DFT results

Crystal	Space group	Theory	Result
MnBe2Si	R3m	r²SCAN	conventional cell volume (hexagonal axes) 129.1 Å³; number of formula units Z 3
PtPdCo3Ni	R3m	GGA-PBEsol	conventional cell volume (hexagonal axes) 216.3 Å³; number of formula units Z 3
In2Ga2N3Sb	R3m	GGA-PBEsol	conventional cell volume (hexagonal axes) 409.5 Å³; number of formula units Z 3
LaB6	Pm-3m	optB86b-vdW	conventional cell volume (Z = 1) 71.40 Å³
HfNbO4	P-4m2	SevenNet-0 (machine-learned potential)	conventional cell volume 67.46 Å³; number of atoms in the cell 6
In3S4	C2/m	rev-vdW-DF2	conventional cell volume (Z = 2) 315.0 Å³
Sc3Mg2Pd3	P4/mmm	r²SCAN	conventional cell volume 149.7 Å³; number of formula units Z 1
zinc-blende aluminum monophosphide	-	DFT-LDA	conventional cell volume (8 atoms) 160.7 Å³
TiNbGeC	P6_3mc	r²SCAN	conventional cell volume 110.2 Å³; number of atoms in the cell 8
Cs4OCl2	I4/mmm	N12	conventional cell volume (14 atoms) 580.0 Å³; volume per atom 41.43 Å³
Ti10GeSi5	I422	r²SCAN	conventional cell volume 490.2 Å³; number of formula units Z 2
GaSe (gallium monoselenide)	P6_3/mmc	r2SCAN+D3(BJ)	conventional cell volume (Z = 2) 96.84 Å³